{"compound": "TiNiGePb", "space_group": "Pmn21", "method": "DFT (r2SCAN)", "conventional cell volume [Å³]": 147.2, "number of atoms in the cell": 8, "volume per atom [Å³]": 18.40}
{"compound": "Mo4NbW", "space_group": "Cmmm", "method": "hybrid DFT (HSE06)", "cell volume V (Z = 2) [Å³]": 189.7, "volume per atom [Å³]": 15.81}